Task: estimate the HSE result for B_Ge–Hᵢ in germanium-I.
Answer: M_tot (q = 0) 0 μB

Task: estimate the HSE result for Ca on Sn's site in rutile SnO2 [P42/mnm] (remark: the host may rearrange around Ca_Sn(+2)).
Answer: M_tot (q = +2) 2 μB

Q: What does HSE give for Sc_Ga–Beᵢ in α-gallium mononitride?
A: The M_tot (q = +2) is 0 μB.

Q: What does HSE give for Hf on In's site next to Mo on In's site in bixbyite In2O3 [Ia-3]?
A: The M_tot (q = +3) is 1 μB and the M_tot (q = +2) is 2 μB.